Calculated properties

Calculations on Ag$_{2}$ZnSnTe$_{4}$ (I-4, #82) (+0.75% biaxial strain in the (001) plane) with PET-OMat-S (machine-learned potential) yield a softest optical mode frequency at q = 0 (negative if unstable) of 30.11 cm-1.
With HSE06 hybrid DFT, we obtain for Cs$_{2}$Cu$_{2}$Te$_{3}$ (P-1, #2) a computed band gap of 1.02 eV.
With r2SCAN meta-GGA, we obtain for a configurationally random alloy of Pb$_{x}$Rh$_{1-x}$O$_{2}$ (x = 0.5) (P4$_{2}$/mnm, #136) a mixing enthalpy of 73.8 meV atom⁻¹, an enthalpic interaction parameter of 0.885 eV per shared site, a total spin moment per atom of 0.17 μB/atom, a crystallographic density D$_{x}$ of 8.49 g/cm³ and a relative volume deviation from Vegard's law of 0.3 %.
With r2SCAN meta-GGA, we obtain for Ni6AlSb (P4/mmm) a formation energy from the elements of -0.27 eV per atom.
With r²SCAN+rVV10, we obtain for RbMg2PuCl8 (P-1) an energy offset ΔE to the next same-spin valence band of 0.20 eV and a magnitude of the VBM offset between spin channels of 1.99 eV.
With HSE06 hybrid DFT, we obtain for the (010) surface of Ca6AgGa5 (Cmmm) (15.3 Å film) (remark: doubtful: it includes the strain energy of another functional's geometry) a surface energy per unit area of 0.69 J m⁻².
With r2SCAN meta-GGA, we obtain for the (100) surface of BiMnO$_{3}$ (bismuth manganese trioxide) (Pnma, #62) (8.4 Å film) a magnetic moment of 0.80 μB/atom.
Calculations on ThMnCoSn₂ (P4/nmm) with r²SCAN with spin-orbit coupling in second variation yield a μ$_{orb}$ of the most magnetic atom (r2SCAN) of 0.003 μ_B.
Calculations on C$_{6}$H$_{10}$O$_{6}$ (C2, #5) with HSE06 hybrid DFT yield a computed direct gap E$_{g}$^dir of 6.07 eV and a bandgap calculated with spin–orbit coupling (SOC) of 6.07 eV.
With MACE-MPA-0 (machine-learned potential), we obtain for Ta$_{5}$Hg (P4/mmm, #123) (on the lattice of Zr5Hg) a softest optical mode frequency at q = 0 (negative if unstable) of -41.13 cm-1.
Calculations on MgNiP2O7 (C2) with HSE06 hybrid DFT yield a computed band gap of 5.68 eV.
With B3PW91, we obtain for AlNbO$_{4}$ (aluminium niobate) (F-43m, #216) (on the lattice of AlVO4) a computed lowest direct band-gap energy E$_{dir}$ of 7.330 eV.
Calculations on Pd$_{6}$InBi (P4/mmm, #123) with r2SCAN meta-GGA yield a density of states at the Fermi energy of 0.16 per eV per atom.
Calculations on Pd$_{3}$GaSn (P2$_{1}$/m, #11) with r2SCAN meta-GGA yield a density of states at the Fermi energy including spin-orbit interaction of 0.29 per eV per atom.
With r²SCAN with HSE06 band edges, we obtain for the As self-interstitial in Ag$_{2}$VO$_{2}$(AsO$_{4}$) (P-1, #2) (remark: further charges may be stable) a number of unpaired electrons in the +3 charge state of 0.00, a number of unpaired electrons in the +1 charge state of 2 and a number of unpaired electrons in the -1 charge state of 0.00.
Calculations on Si substituting for Al in MnCu2Al Heusler alloy (Fm-3m) (25% Si) with BEEF-vdW (remark: doubtful: the k-mesh, or the interpolation on it, may be too coarse) yield a N(E) within ~0.4 eV of E$_{F}$ of 0.357 states/eV per atom and a spin polarization near the Fermi level of -17.82 %.
With r²SCAN + spin-orbit coupling, we obtain for Nb$_{2}$Mn$_{3}$Ni (R-3m, #166) a m$_{L}$(Nb) with the spin axis along [0.50 1 0.10] of -0.007 μ_B and a m$_{L}$(Ni) with the spin axis along [0.50 1 0.10] of 0.009 μ_B.
Calculations on I-42d ZnGeP2(100) on F-43m GaP(100), fit 2 with HSE06 hybrid DFT (remark: not checked against measurements) yield a valence-band edge of ZnGeP$_{2}$ above that of GaP of 0.08 eV and a conduction-band edge of ZnGeP$_{2}$ above that of GaP of -0.27 eV.
Calculations on Ca$_{6}$N$_{3}$Br$_{2}$Cl (P-3m1, #164) with r2SCAN meta-GGA yield an effective mass of electrons in the (001) plane of 0.60 m₀ and an electron mass parallel to the c-axis of 0.68 m₀.
With r2SCAN meta-GGA, we obtain for AlH$_{3}$ (aluminium hydride) (Cmcm, #63) (at 300 K) a lattice thermal conductivity κ$_{L}$ of 43 W/m·K, a phonon thermal conductivity of the isotopically pure crystal of 43 W/m·K, a lattice thermal conductivity at a grain size of 100 nm of 22 W/m·K, a lattice thermal diffusivity of 26 mm²/s, an isochoric volumetric heat capacity of 1.66 MJ/(m³ K) and a heat-capacity-weighted phonon–phonon linewidth in per cent of frequency of 0.99.
Calculations on holes in the valence band of CsAg(NO$_{3}$)$_{2}$ (C2/m, #12) with HSE06 + spin-orbit coupling (remark: The holes are so heavy that they may hop rather than move in bands, which the calculation assumes) yield a largest ratio of power factor to scattering time at 300 K of 10 ×10¹⁰ W/(m K² s), a largest ratio of power factor to scattering time at 600 K of 10 ×10¹⁰ W/(m K² s) and a largest ratio of power factor to scattering time at 900 K of 9.2 ×10¹⁰ W/(m K² s).
Calculations on Ba$_{4}$AgBi$_{3}$O$_{12}$ (Im-3m, #229) with r2SCAN meta-GGA yield an α$_{s}$ (opaque sample) of 76 %, a daylight transmission at 10 nm thickness of 69 % and a mean imaginary part of the interband dielectric function from 800 to 2500 nm of 7.7.
Calculations on FeIr2Al4 (I4/mmm) with r²SCAN-L yield a formation energy from the elements of -0.64 eV per atom.
With r²SCAN+rVV10, we obtain for the SrCuAs (10-10) [P6$_{3}$/mmc]/InGaP$_{2}$ (100) [P-4m2] [zincblende (110)] interface a work of separation of 0.769 J m⁻², a shortest nearest-neighbour distance across the interface of 2.21 Å and an interface dipole Δ of -1.14 eV.